First-principles data

HfZrMoNi (P4mm)
functional: r2SCAN
lowest zone-center optical phonon frequency (negative if imaginary): 78.39 cm⁻¹